Computed values

When Ga2ZnPdSr2 (Ibam, No. 72) is calculated with r2SCAN, the unscreened free-electron (Drude) plasma energy is 3.17 eV, the smallest principal Drude plasma energy ħω_p is 2.18 eV, the lowest plasmon frequency is 11.00 eV, the localised surface plasmon Q factor (−ε_1/ε_2) for 633 nm light is 0.28, the total solar absorptance of an opaque surface is 40 % and the VLT (10 nm film) is 31 %. We ran r2SCAN on Nb4Ti2Ge5 (Ibam, No. 72) and found that its unscreened free-electron (Drude) plasma energy is 2.57 eV, its smallest principal Drude plasma energy ħω_p is 2.02 eV, its lowest plasmon frequency is 19.41 eV, its total solar absorptance of an opaque surface is 46 %, its VLT (10 nm film) is 23 % and its width of the energy range where the principal components of Re ε differ in sign is 0.00 eV. When Pt2RhHf (P4/mmm, No. 123) is calculated with r2SCAN, the unscreened free-electron (Drude) plasma energy is 4.64 eV, the smallest principal Drude plasma energy ħω_p is 4.54 eV, the lowest plasmon frequency is 13.30 eV, the total solar absorptance of an opaque surface is 46 %, the VLT (10 nm film) is 20 % and the width of the energy range where the principal components of Re ε differ in sign is 0.00 eV. When AgPt6Sb (Fm-3m, No. 225) is calculated with r2SCAN, the unscreened free-electron (Drude) plasma energy is 4.20 eV, the lowest plasmon frequency is 23.36 eV, the localised surface plasmon Q factor (−ε_1/ε_2) for 633 nm light is 0.05, the total solar absorptance of an opaque surface is 37 %, the VLT (10 nm film) is 16 % and the mean imaginary part of the interband dielectric function from 800 to 2500 nm is 47. We ran r2SCAN on AuHf3C (Pm-3m, No. 221) and found that its unscreened free-electron (Drude) plasma energy is 3.28 eV, its lowest plasmon frequency is 10.05 eV, its total solar absorptance of an opaque surface is 54 %, its VLT (10 nm film) is 26 % and its mean imaginary part of the interband dielectric function from 800 to 2500 nm is 10. When Ru3La2 (Cmce, No. 64) is calculated with r2SCAN, the unscreened free-electron (Drude) plasma energy is 2.78 eV, the smallest principal Drude plasma energy ħω_p is 1.05 eV, the lowest plasmon frequency is 9.97 eV, the total solar absorptance of an opaque surface is 39 %, the VLT (10 nm film) is 15 % and the width of the energy range where the principal components of Re ε differ in sign is 0.00 eV. When Pd5Mg2Sc (I4/mmm, No. 139) is calculated with r2SCAN, the unscreened free-electron (Drude) plasma energy is 4.36 eV, the smallest principal Drude plasma energy ħω_p is 4.12 eV, the lowest plasmon frequency is 8.87 eV, the total solar absorptance of an opaque surface is 41 %, the VLT (10 nm film) is 18 % and the width of the energy range where the principal components of Re ε differ in sign is 0.00 eV. When ZnIrCa2N (P4/mmm, No. 123) is calculated with r2SCAN, the unscreened free-electron (Drude) plasma energy is 4.17 eV, the smallest principal Drude plasma energy ħω_p is 4.08 eV, the lowest plasmon frequency is 8.80 eV, the localised surface plasmon Q factor (−ε_1/ε_2) for 633 nm light is 0.67 and the total solar absorptance of an opaque surface is 42 %. When Pt4ScYSi2 (Amm2, No. 38) is calculated with r2SCAN, the unscreened free-electron (Drude) plasma energy is 3.66 eV, the smallest principal Drude plasma energy ħω_p is 2.79 eV, the lowest plasmon frequency is 17.64 eV, the total solar absorptance of an opaque surface is 51 %, the VLT (10 nm film) is 21 % and the width of the energy range where the principal components of Re ε differ in sign is 0.00 eV. When Sn3InSr2 (Cm, No. 8) is calculated with r2SCAN, the unscreened free-electron (Drude) plasma energy is 3.36 eV, the smallest principal Drude plasma energy ħω_p is 3.14 eV, the lowest plasmon frequency is 11.94 eV, the localised surface plasmon Q factor (−ε_1/ε_2) for 633 nm light is 0.03, the total solar absorptance of an opaque surface is 42 % and the VLT (10 nm film) is 21 %. When Zr8La (I4/mmm, No. 139) is calculated with r2SCAN, the unscreened free-electron (Drude) plasma energy is 3.84 eV, the smallest principal Drude plasma energy ħω_p is 3.67 eV, the lowest plasmon frequency is 15.30 eV, the localised surface plasmon Q factor (−ε_1/ε_2) for 633 nm light is 0.38, the total solar absorptance of an opaque surface is 34 % and the VLT (10 nm film) is 21 %. When Mg5AgSe6 (C2/m, No. 12) is calculated with r2SCAN, the unscreened free-electron (Drude) plasma energy is 1.68 eV, the smallest principal Drude plasma energy ħω_p is 1.11 eV, the lowest plasmon frequency is 16.94 eV, the total solar absorptance of an opaque surface is 78 %, the VLT (10 nm film) is 90 % and the width of the energy range where the principal components of Re ε differ in sign is 0.13 eV. When AuPd2Zr (Pmmn, No. 59) is calculated with r2SCAN, the unscreened free-electron (Drude) plasma energy is 4.59 eV, the smallest principal Drude plasma energy ħω_p is 3.71 eV, the lowest plasmon frequency is 12.20 eV, the total solar absorptance of an opaque surface is 47 %, the VLT (10 nm film) is 21 % and the width of the energy range where the principal components of Re ε differ in sign is 0.00 eV. We ran r2SCAN on HoMo6Se8 (R-3) and found that its unscreened free-electron (Drude) plasma energy is 1.26 eV, its smallest principal Drude plasma energy ħω_p is 0.83 eV, its lowest plasmon frequency is 21.21 eV, its total solar absorptance of an opaque surface is 60 %, its VLT (10 nm film) is 27 % and its width of the energy range where the principal components of Re ε differ in sign is 0.00 eV. When CuCaP2 (Fmm2, No. 42) is calculated with r2SCAN, the unscreened free-electron (Drude) plasma energy is 3.49 eV, the smallest principal Drude plasma energy ħω_p is 1.40 eV, the lowest plasmon frequency is 16.68 eV, the localised surface plasmon Q factor (−ε_1/ε_2) for 633 nm light is 0.05 and the total solar absorptance of an opaque surface is 57 %. We ran r2SCAN on Y2RuGe (Amm2) and found that its unscreened free-electron (Drude) plasma energy is 2.89 eV, its smallest principal Drude plasma energy ħω_p is 2.15 eV, its lowest plasmon frequency is 7.90 eV, its localised surface plasmon Q factor (−ε_1/ε_2) for 633 nm light is 0.17, its total solar absorptance of an opaque surface is 42 % and its VLT (10 nm film) is 23 %.